Calculated properties

We ran r2SCAN+rVV10 shifted to the HSE06 gap on Ca₂ZnSbP [P2₁/m] and found that its computed onset above band gap is 1.05 eV, its onset of direct absorption at 10 per μm is 2.22 eV, its direct absorption at 589 nm is 4.2 per μm and its efficiency of an ideal solar cell 0.5 μm thick by direct absorption is 10.7 %.
When O-site N (N(O)) in ZnSb₂O₄ (zinc antimonite) [P4₂/mbc] (site 8g at 0.18 0.68 0.25) is calculated with HSE06, the transition level above valence band (+3/+2) is 0.27 eV, the transition level below conduction band (+3/+2) is 3.36 eV, the transition level above valence band (0/-1) is 1.14 eV and the transition level below conduction band (0/-1) is 2.49 eV.
We ran r²SCAN on WMo₂NiB₃ [Cmcm] and found that its states at the Fermi level per eV per atom of its element (W 5d) is 0.38, its states at the Fermi level per eV per atom of its element (Mo 4d) is 0.58, its states at the Fermi level per eV per atom of its element (Ni 3d) is 0.43 and its states at the Fermi level per eV per atom of its element (B 2p) is 0.080.
We ran r²SCAN on Sr₂B₅O₉(OH) [P2₁/c] and found that its energy above hull is 0.0 meV/atom, its cohesive energy is 6.37 eV/atom and its density is 3.35 g/cm³.
When GaN [R3m] (on the lattice of AlN) is calculated with r²SCAN, the mean distance to the nearest neighbour is 1.891 Å and the mean distance from the Ga site to its 4 nearest neighbours is 1.892 Å.
When Ce₆PSe₃S₂ [C2/m] is calculated with r²SCAN, the formation energy is -2.19 eV per atom.
We ran HSE06+SOC on hole carriers in KBO₂ (potassium metaborate) [R3̄c] and found that its highest power factor over relaxation time (300 K) is 6.2 ×10¹⁰ W/(m K² s), its highest power factor over relaxation time (600 K) is 7.8 ×10¹⁰ W/(m K² s) and its highest power factor over relaxation time (900 K) is 7.2 ×10¹⁰ W/(m K² s).
When Ti₂VCo₃ [P4/mmm] is calculated with r²SCAN, the magnetic moment is 0.65 μB per atom.